Calculated properties

crystal; space group; case; functional; lattice thermal conductivity [W/(m K)]; isotopically pure lattice thermal conductivity [W/(m K)]; lattice thermal conductivity in 100 nm grains [W/(m K)]; lattice thermal diffusivity [mm²/s]; isochoric heat capacity [MJ/(m³ K)]; heat capacity weighted anharmonic linewidth percent of frequency
ordered Mg0.5Hg0.5Se; P1; at a temperature of 300 K; r2SCAN+rVV10; 0.70; 0.71; 0.60; 0.47; 1.50; 5.0